According to r²SCAN, Ba$_3$Sc$_2$ZrSO$_8$ (space group No. 12) (remark: doubtful: the cell and its end members may not have kept one structure) has an energy of mixing from Ba3Sc2ZrO9 and Ba3Sc2ZrS9 in the P-3m1 structure of 15.51 meV/atom. At the r2SCAN+U level, Ca$_2$Cr$_2$O$_5$ (space group No. 46) (300 K) shows a lattice thermal conductivity (a) of 3.6 W/(m K), a lattice thermal conductivity (b) of 4.0 W/(m K) and a lattice thermal conductivity (c) of 3.5 W/(m K). At the r2SCAN + spin-orbit coupling level, hole carriers in Y$_2$GeNbN$_5$ (space group No. 36) (remark: The undoped crystal's own electrons and holes change the coefficient by 10 μV/K or more up to 10¹⁸ per cm³ at 600 K and up to 10¹⁹ at 900 K, and the second set's often at heavier doping and lower temperature too. Those values, of which some even have their sign reversed, hang on the gap, and on giving electrons and holes the same relaxation time. r2SCAN usually makes a gap too narrow. HSE06 gives these bands a gap of 1.09 eV) shows a highest power factor over relaxation time (300 K) of 5.9 ×10¹⁰ W/(m K² s), a highest power factor over relaxation time (600 K) of 16 ×10¹⁰ W/(m K² s) and a highest power factor over relaxation time (900 K) of 26 ×10¹⁰ W/(m K² s). At the HSE level, PtCo$_3$Al$_4$ (space group No. 123) shows an elastic constant C33 of 323.2 GPa, an elastic constant C44 of 119.8 GPa, a Poisson's ratio (Hill average) of 0.245, a longitudinal speed of sound in a polycrystal of 6.658 km/s, a transverse speed of sound in a polycrystal of 3.869 km/s and an elastic Debye temperature of 559.4 K. According to r²SCAN, Ag5AuGa2 (space group Immm) has a plasma frequency of 7.20 eV, a rms Fermi velocity of 11.2 ×10⁵ m/s, a resistivity times mean free path of 11.2 ×10⁻¹⁶ Ω m², a lowest plasma frequency of 6.66 eV, a highest plasma frequency of 7.52 eV and a resistivity times mean free path along best axis of 10.5 ×10⁻¹⁶ Ω m². According to r²SCAN, BaInNbO$_5$ (space group No. 15) has a field gradient Vzz (Ba) of 17.8 ×10²¹ V/m², a field gradient's asymmetry (Ba) of 0.43, a quadrupole coupling size (Ba) of 102 MHz, a highest NQR line (Ba) of 52.3 MHz, a field gradient Vzz (In) of 4.07 ×10²¹ V/m² and a field gradient's asymmetry (In) of 0.34. According to r²SCAN, BaRhSn (space group No. 198) has a wavelength (dip in reflectance) of 400 nm and a reflectance (dip in reflectance) of 34 %. At the HSE level, Ag2HgSI2 (space group Cmc21) shows a calculated least direct gap of 2.44 eV, a calculated band gap with spin-orbit coupling of 2.26 eV and a calculated least direct gap with spin-orbit coupling of 2.28 eV. According to r2SCAN+rVV10, In2PaBr4Cl2 (space group C2/m) has a site moments (Pa) of 0.92 μB. At the r²SCAN level, Ca$_2$Au$_7$Sn (space group No. 115) shows a unscreened plasma energy of free electrons of 4.44 eV, a least unscreened plasma energy over polarisations of 4.22 eV, a lowest plasmon of 9.90 eV, a plasmonic quality −ε1/ε2 at 633 nm of 0.79, a sunlight absorbed by an opaque piece of 33 % and a daylight through a 10 nm film of 40 %. According to HSE, MgBeSiO$_4$ (space group No. 62) (temperature: 300) has a lattice thermal conductivity along c at 300 K by the Boltzmann equation in HSE06 of 27.09 W/(m K). According to r²SCAN, ordered YZn$_2$Ga$_{1.5}$Al$_{0.5}$ (space group No. 115) has an absorption of a small sphere in water (400 to 700 nm) of 12 μm²/μm³ and an absorption of a small sphere in water (700 to 1350 nm) of 4.5 μm²/μm³.